DFT results

Rh3Ga2Al (space group P4/mmm, tetragonal); DFT (r2SCAN); closest Rh–Al contact distance 2.59 Å; closest Rh–Ga contact distance 2.59 Å
Hf4CN3 (space group R-3m, rhombohedral); DFT (r2SCAN); closest Hf–N contact distance 2.26 Å; closest Hf–C contact distance 2.27 Å
Sr3Fe2RhO9 (space group P-3m1, trigonal); r2SCAN+U; closest Fe–O contact distance 1.91 Å; closest Rh–O contact distance 1.92 Å; closest Sr–O contact distance 2.77 Å
TbB4 (space group P4/mbm, tetragonal); DFT (r2SCAN); nearest-neighbour B–B distance 1.64 Å; closest Tb–B contact distance 2.73 Å